First-principles data

Q: What does r2SCAN+rVV10 give for AcRb2Se2 in R-3m?
A: The mass per unit volume is 4.11 g/cm³, the cohesive energy per atom is 3.83 eV per atom and the density of states at the Fermi level is 0.398 per eV per atom.

Task: estimate the r2SCAN+rVV10 result for K2UO5 in Immm.
Answer: mass per unit volume 4.96 g/cm³, energy above the lowest-energy combination of other phases 67 meV/atom and cohesive energy per atom 5.22 eV per atom